Simulation summary

Within VASP (PBE+U), Ga15In21N36:Cd (thickness 1000 nm, background doping 1e17 cm⁻³) is found to have a PV efficiency of 23.9 %.